Simulation summary

[SevenNet-l3i5 (machine-learned potential)] FeCoPt2 in I4/mmm, #139: unit cell volume = 109.8 Å³, number of atoms in the cell = 8
[r²SCAN] SnP in P-3, #147: unit cell volume (Z = 8) = 423.8 Å³
[PET-OMat-S (machine-learned potential)] Ge3Sn in Fm-3m, #225: unit-cell volume = 346.9 Å³, number of formula units Z = 4
[vdW-DF2] Ti4NO in I41md: unit cell volume = 313.0 Å³, number of atoms in the cell = 24
[PBE] BaCaTiO4 in P21/m: conventional cell volume = 242.5 Å³, number of formula units Z = 2
[r²SCAN] KBa2Nb3O10 in Amm2, #38: cell volume (32 atoms) = 487.0 Å³, volume per atom = 15.22 Å³
[r2SCAN+rVV10] Li2CuN in Cmcm, #63: unit cell volume = 167.0 Å³, number of formula units Z = 4
[MS2] Mg2SiO4 in P-3m1, #164: unit-cell volume = 145.2 Å³, number of formula units Z = 2, volume per atom = 10.37 Å³
[CHGNet 0.3.0 (machine-learned potential)] A-type Y2O3 in P-3m1, #164: cell volume V = 69.38 Å³, number of atoms in the cell = 5
[HSE12] A15 Ta3Au: conventional cell volume = 141.7 Å³, number of atoms in the cell = 8
[r2SCAN+SOC] NaRb2TlCl6 in R-3: volume of the conventional unit cell (hexagonal axes) = 877.2 Å³, number of formula units Z = 3
[r²SCAN] Sr2YBiO6 in Pn-3: volume of the conventional unit cell = 600.8 Å³, number of atoms in the cell = 40
[PET-OMat-S+D3(BJ) (machine-learned potential)] BiSbSeTe2 in Cm, #8: conventional cell volume = 627.2 Å³, number of formula units Z = 4
[HISS] Sn2Se3S in Fmm2, #42: conventional cell volume = 596.0 Å³, number of formula units Z = 4
[PBEsol] L12 ScPd3 in Pm-3m, #221: unit cell volume (Z = 1) = 61.36 Å³
[PBEsol] Y2Ga3 in Cmcm, #63: unit-cell volume (20 atoms) = 429.2 Å³, volume per atom = 21.46 Å³
[vdW-DF-C09] BaNb2O6 in C2/m: volume of the unit cell (18 atoms) = 276.9 Å³, volume per atom = 15.38 Å³
[r²SCAN] PdCu3Au3In5 in P3m1, #156: volume of the conventional unit cell (12 atoms) = 236.1 Å³
[r²SCAN] delafossite CuCoO2 in R-3m: unit cell volume (hexagonal axes) = 117.8 Å³, number of formula units Z = 3, volume per atom = 9.820 Å³
[r2SCAN+rVV10] Cs5SiP3 in Pnma, #62: volume of the unit cell = 1288 Å³, number of formula units Z = 4
[MS-B86bl] Cs2K2OCl2 in I4/mmm, #139: volume of the unit cell = 521.6 Å³, number of atoms in the cell = 14, volume per atom = 37.26 Å³
[PBEsol+D3(BJ)] Mg2Al2Se5 in P-3m1, #164: unit-cell volume = 198.1 Å³, number of atoms in the cell = 9
[r²SCAN] Li4MgHg3 in Im-3m, #229: volume of the conventional unit cell (16 atoms) = 286.0 Å³
[r2SCAN+U] Ge2VO6 in P4_2/mnm, #136: unit cell volume = 170.6 Å³, number of atoms in the cell = 18